Calculated properties

Pd2As (Cmc21), holes by HSE06 + SOC -> thermopower at 900 K for a doping level of 1e+18 cm⁻³ 0 μV K⁻¹, thermopower at 900 K for a doping level of 1e+19 cm⁻³ 0 μV K⁻¹, thermopower at 900 K for a doping level of 1e+20 cm⁻³ 0 μV K⁻¹, thermopower at 900 K for a doping level of 1e+21 cm⁻³ 6 μV K⁻¹
HfZrN2 (P63/mmc), (0001) surface, ending in half a plane of Zr over N by DFT (r2SCAN) -> electron work function 3.8 eV